DFT results

DFT-r2SCAN gives RaEuSi₄N₇ (space group No. 186) an occupation n_5d per Eu atom of 1.4, an occupied Eu 5d band centre relative to the VBM of -3.23 eV, an occupation n_4f per Eu atom of 6.2, an occupied Eu 4f band centre relative to the VBM of -1.10 eV, an occupation n_3p per Si atom of 1.2 and an occupied Si 3p band centre relative to the VBM of -4.85 eV.
r2SCAN with HSE06 band edges gives Fᵢ in ordered Ba₀.₂₅Sr₀.₇₅F₂ (space group No. 221) a ZPL energy for electron capture by the 0 charge state of 6.96 eV, a Franck-Condon shift d_FC for capture of an electron by a center of charge 0 of 1.31 eV, an average phonon energy for electron capture in charge state 0 of 35 meV, a lower bound on the electron–phonon coupling strength (Huang–Rhys S) for electron capture at defect charge 0 of 37.6, a classical electron capture barrier ΔE_b (initial charge 0) of 6.09 eV and an emission peak energy for radiative electron capture in charge state 0 of 5.65 eV.
r2SCAN+U predicts that scheelite-type UGeO₄ has a ρ_calc of 8.47 g/cm3 and an E_compound − E_competing phases of 2 meV per atom.
MVS predicts that Cd_Co (12-fold site) in Co₄N (space group No. 221) (1 of 32 replaced) has a D(E) averaged from about 0.4 eV below to about 0.4 eV above E_F of 0.895 states/eV per atom, a spin polarization near E_F of -85.78 % and a largest atomic spin magnetic moment of 2.034 Bohr magnetons.
DFT-r2SCAN gives Ca₂Ni₂Ge (space group No. 15) a hyperbolic spectral bandwidth Δ(ħω) of 0.00 eV and a mean imaginary part of the interband dielectric function from 800 to 2500 nm of 27.
DFT-HSE06 predicts that SrMo₂Si₂C (space group No. 123) has a bulk modulus B_0 of 155 GPa.
GAM predicts that Pb₄CdSe₂Te₃ (space group No. 160) has an enthalpy of formation of -0.34 eV atom⁻¹.
DFT-r2SCAN predicts that AlP (001) with an AuSn overlayer has a specific interfacial energy of 0.80 J m⁻².
HISS+SOC gives Zr₂PtPdAl₂ (space group No. 187) a D(E) averaged from about 0.2 eV below to about 0.2 eV above E_F of 0.481 states/eV per atom.
r2SCAN+rVV10 gives C13H10Cl2N2PtS (space group P-1) an electron effective mass of 31.00 m_e.
GAM predicts that TiScBr₆ (space group No. 148) has a volume per atom of 29.9 Å³/atom.
r2SCAN+rVV10 shifted to the HSE06 gap predicts that Gd2O2ICl (space group P4mm) has a long-wavelength refractive index of 2.06, an optical dielectric constant of 4.25, a real part of the complex refractive index at 589 nm of 2.10, a birefringence Δn at long wavelengths of 0.070, a refractive-index anisotropy at 589 nm of 0.074 and a V-number of 35.
r2SCAN+rVV10 with HSE06 band edges gives cubic Bi₄Ge₃O₁₂ (100) deposited on 4H SiC (112̄0) a VBO (Bi₄Ge₃O₁₂ relative to SiC) of -1.34 eV and a CBO (Bi₄Ge₃O₁₂ relative to SiC) of 0.0962 eV.
r2SCAN+U shifted to the HSE06 gap predicts that NbWO₅ (space group No. 15) has a theoretical offset of the absorption onset above the band gap of 1.34 eV, a direct absorption onset at α = 10 μm⁻¹ of 2.87 eV, a linear absorption coefficient (direct transitions, 589 nm) of 0.36 per μm and an ideal PCE at 0.5 μm absorber thickness (direct transitions only) of 15.4 %.
r2SCAN+rVV10 gives Sr₂Ag₄GeSb₃ (space group No. 115) an electronic density of states N(E_F) with SO coupling of 0.24 per eV per atom.
DFT-r2SCAN predicts that Fr3Ru2O8 (space group R-3m) has a Drude plasma energy ħΩ_p of 0.42 eV, an rms electron group velocity at E_F of 0.45 ×10⁵ m/s, a ρλ of 137 ×10⁻¹⁶ Ω m², a lowest Drude plasma frequency of 0.39 eV, a ħω_p (max) of 0.46 eV and a resistivity × MFP along the best axis of 116 ×10⁻¹⁶ Ω m².
r2SCAN+rVV10 predicts that the Ti₂N (111)–Ce (001) interface has an ideal work of separation of 2.32 J m⁻², a work of adhesion (capped at twice the metal surface energy) of 2.32 J m⁻², an angle of contact of 54 deg and a separation between the metal and substrate slabs of 2.45 angstrom.
DFT-r2SCAN predicts that half-Heusler TiNiSn has a second-order elastic constant C11 of 247 GPa, a second-order elastic constant C12 of 82.5 GPa and a second-order elastic constant C44 of 73.0 GPa.
PBE0 predicts that the (Mg_Zn + Sn_Zn) complex in ZnO (remark: at or just beyond a band edge in HSE06) has a (+/0) CTL above the VBM of 2.96 eV and a (+/0) CTL below the CBM of 0.25 eV.
DFT-r2SCAN gives Zr₂CuZn (space group No. 123) a Drude plasma energy ħΩ_p of 3.90 eV, an rms electron group velocity at E_F of 3.10 ×10⁵ m/s, a ρλ of 11.1 ×10⁻¹⁶ Ω m², a lowest Drude plasma frequency of 3.87 eV, a ħω_p (max) of 3.95 eV and a resistivity × MFP along the best axis of 10.5 ×10⁻¹⁶ Ω m².
DFT-r2SCAN gives ordered AlAs₀.₅P₀.₅ (space group No. 122) an E_hull of 3 meV per atom, a cohesive energy of the solid of 4.04 eV atom⁻¹ and a ρ_calc of 3.06 g/cm3.
SCAN+rVV10 predicts that Be_Cu in chalcopyrite-type CuPN₂ (1 of 8 replaced) (remark: doubtful: it includes the strain energy of another functional's geometry) has an energy of substitution of 0.74 eV.
r2SCAN+U predicts that MgCoCr₄O₈ (space group No. 119) (temp. 300 K) has a third- to second-order force ratio F_3/F_2 in percent at classical thermal displacements of 15, a % of heat-carrying phonon scattering from 4ph processes of 3 and a percentage contribution of tunneling to thermal conductivity of 0.00.
DFT-r2SCAN gives Be₂ZnH₆ (space group No. 72) a m_h* (∥ a) of 0.77 m_e, a m_h* (∥ b) of 2.8 m_e and a hole effective mass along c of 3.0 m_e.
r2SCAN+rVV10 predicts that Zn₄MnTe₄Se (space group No. 82) (temp. 300 K) has a phonon thermal conductivity along the a axis of 8.9 W m⁻¹ K⁻¹, a lattice thermal conductivity along the b axis of 8.9 W m⁻¹ K⁻¹ and a lattice thermal conductivity along the c axis of 8.5 W m⁻¹ K⁻¹.
r2SCAN+rVV10 predicts that Ca₂TeI₂ (space group No. 166) has an exfoliation energy (E_exf) of 11.2 meV Å⁻², an energy cost per atom of exfoliating a layer of 39 meV per atom and a monolayer ionization potential of 6.32 eV.
r2SCAN+rVV10 predicts that Im-3m Li(100) on Cmc21 WP2(010) has an ideal work of separation of 1.99 J m⁻², a shortest distance across the interface of 2.25 angstrom and a contact potential difference of -1.99 eV.
r2SCAN+rVV10 gives MgPSe3 on HfS2 a binding energy E_b of 12.9 meV Å⁻², a separation between the two sheets of 3.48 angstrom and an interfacial dipole step ΔV of -0.0842 eV.
r2SCAN and r2SCAN+rVV10 predicts that PtS2 (space group P63mc) (remark: signs depend on the cell's orientation) has a r33 of 5.17 pm/V, a r51 of 1.59 pm/V and a r13 of 0.82 pm/V.
r2SCAN+rVV10 gives tetragonal Sr₂Nb₅O₉ (001) on a trigonal Te (101̄0) substrate a shortest distance across the interface of 3.08 angstrom and an interface dipole barrier of -3.15 eV.
r2SCAN+U+rVV10 gives NiSnF₄ (space group No. 5) an electron effective mass m_e* along the b direction of 0.80 m_e, an effective mass m_n* for electrons 4° away from the c axis of 1.4 m_e and an effective electron mass at 4° to the a* axis of 5.4 m_e.
r2SCAN+rVV10 shifted to the HSE06 gap gives UOBr₃ (space group No. 12) an index of refraction at 589 nm almost perpendicular to the ab-plane of 2.06, an index of refraction for b-polarized light (589 nm) of 2.18 and a n (λ = 589 nm, E at 10° to a) of 2.37.